DFT results

NaB5C (space group P4/nmm) by PBE => calculated density 2.19 g/cm^3, formation energy ΔE_cp relative to the most competing phases -67 meV atom⁻¹, cohesive energy (E_coh) 5.89 eV per atom
Na3HS (space group R-3c) by rev-vdW-DF2 => calculated density 1.94 g/cm^3
demicheleite-(Br) (BiSBr) by r2SCAN+rVV10 => calculated density 6.49 g/cm^3, formation energy ΔE_cp relative to the most competing phases -41 meV atom⁻¹, cohesive energy (E_coh) 3.02 eV per atom [experiment: density = 6.83 g/cm³ (298 K, X-ray)]
Cs2MnO4 (space group P-1) by r2SCAN+U => calculated density 4.26 g/cm^3
LiReO4 (space group P31c) by r2SCAN+rVV10 => calculated density 3.24 g/cm^3, formation energy ΔE_cp relative to the most competing phases 57 meV atom⁻¹, cohesive energy (E_coh) 5.44 eV per atom [experiment: LiReO4 (P-1): density = 4.81 g/cm³]
LaZrGe (space group I4/mmm) by r2SCAN => calculated density 6.44 g/cm^3, formation energy ΔE_cp relative to the most competing phases 32 meV atom⁻¹, cohesive energy (E_coh) 5.25 eV per atom, Fermi-level density of states 0.61 per eV per atom
MgNbC2O5 (space group C2/m) by r2SCAN+rVV10 => calculated density 3.23 g/cm^3, formation energy ΔE_cp relative to the most competing phases 276 meV atom⁻¹, cohesive energy (E_coh) 6.25 eV per atom
Bi2S3 (space group Pnma) by r2SCAN+rVV10 => calculated density 6.72 g/cm^3, formation energy ΔE_cp relative to the most competing phases 25 meV atom⁻¹, cohesive energy (E_coh) 3.29 eV per atom [experiment: Bi2S3 (bismuthinite, Pnma): density = 6.78 g/cm³]
RbAuTe (space group P6_3/mmc) by PBE => calculated density 6.44 g/cm^3, formation energy ΔE_cp relative to the most competing phases 9 meV atom⁻¹, cohesive energy (E_coh) 2.76 eV per atom, Fermi-level density of states 0.03 per eV per atom
ScAlSi2 (space group P-3m1) by r2SCAN => calculated density 2.99 g/cm^3, formation energy ΔE_cp relative to the most competing phases 108 meV atom⁻¹, cohesive energy (E_coh) 4.60 eV per atom, Fermi-level density of states 0.25 per eV per atom
Ba2PdP3 (space group P2_1/c) by r2SCAN+rVV10 => calculated density 5.29 g/cm^3, formation energy ΔE_cp relative to the most competing phases -22 meV atom⁻¹, cohesive energy (E_coh) 4.35 eV per atom, Fermi-level density of states 0.40 per eV per atom
Be3OF4 (space group P2/m) by r2SCAN => calculated density 2.54 g/cm^3, formation energy ΔE_cp relative to the most competing phases 36 meV atom⁻¹, cohesive energy (E_coh) 5.53 eV per atom